Within r2SCAN meta-GGA, B2 Pd7 Sr3 (R-3m) is found to have a mean atoms-in-molecules (AIM) basin volume for Sr of 17.9 Å3, a mean atoms-in-molecules (AIM) basin volume for Pd of 20.3 Å3 and a mean atoms-in-molecules (AIM) basin volume for B of 7.6 Å3.

Within GGA-PBEsol, the Fe3 Ni2(001) surface (Pmna) (slab thickness = 11.3 Å) is found to have a DOS near EF (about ±0.2 eV) of 1.010 states/eV per atom, a spin polarisation of the electronic states near the Fermi level of -51.32 % and a maximum site-projected spin moment of 2.684 μB.

Li2 O4 Pb1 Rb2 (C2/m) was studied in r2SCAN meta-GGA, where its reciprocal of the direction-averaged inverse hole effective mass equals 2.216 m_e.

Within r2SCAN meta-GGA, Ca4 Cu1 Ga3 (Pmm2) is found to have a mean atoms-in-molecules (AIM) basin volume for Ca of 16.3 Å3, a mean atoms-in-molecules (AIM) basin volume for Cu of 32.2 Å3 and a mean atoms-in-molecules (AIM) basin volume for Ga of 35.8 Å3.